DFT results

Task: estimate the DFT (r2SCAN) result for NbSi2 deposited on In2AsP (110).
Answer: interface energy 1.43 J/m²